* VIr5 in Cmmm: r2SCAN crystal density 20.00 g/cm^3, formation energy with respect to competing phases 14 meV/atom, DOS(EF) 0.58 per eV per atom
* Ti3ZrBa4O12 in R-3m: r2SCAN CBM effective mass 0.88 m₀
* Cmcm CaPtO3(010) on P-6m2 GaSe(0001): r2SCAN+rVV10 W_sep 0.556 J/m^2, closest atomic contact across the interface 3.13 Å, interface dipole potential -1.85 eV
* AlInN2 in I-42d: r2SCAN second-order elastic constant C11 248 GPa, second-order elastic constant C12 139 GPa, second-order elastic constant C13 141 GPa, second-order elastic constant C33 228 GPa, second-order elastic constant C44 133 GPa, second-order elastic constant C66 125 GPa
* TlCdAsSe in R3m: mBEEF average volume per atom 30.1 A^3/atom
* SnGeSSe3 in P3m1, (0001) in-plane biaxial strain of +2.4%, no out-of-plane cell relaxation: HSE06+D3 mean NN distance 2.607 Å, distance from sulfur to the closest atom in its first coordination shell 2.514 Å, maximum first-shell S–neighbour separation r_max 2.590 Å
* Fm-3m Pt(111) on P-3m1 SrMg2As2(0001): r2SCAN+rVV10 (remark: this method failed a lab check: work of separation) W_sep 2.22 J/m^2
* Ag2CaBaAs2 in P-3m1: HSE06 calculated largest spacing between adjacent energy levels near the Fermi level 0.548 eV, calculated energy gap between occupied and unoccupied states 0.548 eV